First-principles data

Formula & Space group & Functional & E above hull [meV/atom] & Cohesive energy E$_c$ [eV per atom] & Density of states at the Fermi level [per eV per atom] & Bare Sommerfeld coefficient [mJ/(mol K²)] & Theoretical density [g cm⁻³] & DFT+SOC formation energy [eV per atom] \\
\hline
Ba4RhSb & C2/c & r2SCAN & 99 & 3.29 & 0.63 & 8.94 & 5.12 & -0.605 \\